{"formula": "cubic Cu₄FeF₇", "sg": "F4̄3m", "xc": "PBE+U", "net magnetic moment [μB per formula unit]": 0.00}
{"formula": "cubic KTaF₆", "sg": "Fm3̄m", "xc": "PBE", "total spin moment [μB per formula unit]": 0.00}
{"formula": "orthorhombic Ca₂NbO₃N", "sg": "Pca2₁", "xc": "r2SCAN", "net magnetic moment [μB/formula unit]": 0.00}
{"formula": "rhombohedral Sr₂O(CN₂)", "sg": "R3̄m", "xc": "r2SCAN", "total spin moment per formula unit [μB]": 0.00}
{"formula": "orthorhombic CsCu(OH)₃", "sg": "Cmcm", "xc": "r2SCAN+rVV10", "magnetic moment per formula unit [μB]": 0.00}
{"formula": "orthorhombic Sc(CN₂)F", "sg": "Pmmm", "xc": "r2SCAN", "magnetic moment [μB/formula unit]": 0.00}
{"formula": "orthorhombic Sc₃RhZn", "sg": "Cmcm", "xc": "r2SCAN", "total spin moment [μB per formula unit]": 0.00}
{"formula": "orthorhombic Dy₂Pd₂Si₃", "sg": "Cmcm", "xc": "r2SCAN", "remark": "4f moments left out", "net magnetic moment [μB per formula unit]": 0.00}
{"formula": "tetragonal RbU₂O₆", "sg": "P4mm", "xc": "r2SCAN", "magnetic moment [μB per formula unit]": 0.00}
{"formula": "monoclinic CuFeO(AsO₄)", "sg": "C2/c", "xc": "r2SCAN+rVV10", "total magnetic moment per formula unit [μB]": 0.00}
{"formula": "Lu2Se2S", "sg": "R-3m", "xc": "rev-vdW-DF2", "net moment [μB per formula unit]": 0.00}
{"formula": "MnCo2In3", "sg": "P4/mmm", "xc": "LDA", "remark": "another spin order may be lower", "total spin moment [μB/formula unit]": 4.54}